r2SCAN+rVV10 run on BeSnSb2 (space group I-42d), at 600 K finished: frequency at which the normalised accumulated lattice thermal conductivity for 100 nm crystallites reaches 50% = 53 cm⁻¹, frequency at which the normalised accumulated lattice thermal conductivity for 100 nm crystallites reaches 90% = 110 cm⁻¹